Simulation summary

1. Al3Ni gate on hafnium silicate: r2SCAN with HSE06 band edges (remark: a learned potential made the glass; doubtful) p-type Schottky barrier 4.75 eV
2. ordered Na0.5Li0.5BeSb (P-3m1): DFT (PBEsol) lowest Γ-point phonon frequency excluding acoustic modes (imaginary reported as negative) 53.69 cm⁻¹